First-principles data

TiNi₂Cu [#123], (110) face, 8.6 Å thick film; HSE12 (remark: doubtful: it includes the strain energy of another functional's geometry); surface energy 1.8 J/m^2
CsSrBr₂Cl [#127]; r2SCAN+rVV10; conduction-band density-of-states effective mass 0.38 m_e; electron effective density of states (Nc) at 300 K 6e+18 cm^-3; energy separation to the next conduction band 0.64 eV; mh 4.1 m_e; density of states effective mass of holes 6.9 m_e; NV (300 K) 4.5e+20 cm^-3
ZnPtF₆ [#163], at T = 600 K; r²SCAN; a-axis lattice thermal conductivity of a single 100 nm grain 2.0 W m⁻¹ K⁻¹; b-axis κph within one 100 nm crystallite 2.0 W m⁻¹ K⁻¹; lattice thermal conductivity along the c axis within a single 100 nm grain 3.0 W m⁻¹ K⁻¹
Ni₃Pd₂ [#166]; r²SCAN; lowest energy change on exchanging the positions of two dissimilar atoms -0.35 eV
FrZnI₃ [#36], (010) face, 14.7 Å thick film; HSEsol; E_vac − E_CBM 2.6 eV
Ta₃Mn₃C [#227], double counting: fixed, bands: pbesol, kelvin: 600; PBEsol+DMFT at 600 K with a fixed double counting; smaller of the magnetic-ion shares of the valence and conduction band edge states in DMFT, taken as 0 when no gap exists or a wide band sets it 0.00 %
Sr₂Mg₂Sb₃ [#12]; r2SCAN+rVV10; formation enthalpy -1.0 eV per atom
CuAuSn [#129]; r2SCAN+rVV10; volume per atom 19 Å³/atom